First-principles data

With PBEsol+DMFT, we obtain for Mn3Pt (Pm-3n) (remark: not the ground state) a largest lasting moment of a d shell in the paramagnet of 1.985 μB, a largest instantaneous moment of a d shell of 2.712 μB and a mass enhancement of the quasiparticles of 4.326.
With PBEsol+DMFT, we obtain for a neutral vanadium antisite on the Mo site (next to 6 S) in VMo3S6Se2 (No. 8) (24-atom supercell) a largest lasting moment of a d shell in the paramagnet of 0.383 μB and a largest instantaneous moment of a d shell of 1.810 μB.